DFT results

At the r²SCAN+U level, La<sub>4</sub>Ni<sub>3</sub>O<sub>9</sub> (Cmc2<sub>1</sub>) (element: O) shows a surface oxygen vacancy formation energy of 5.30 eV.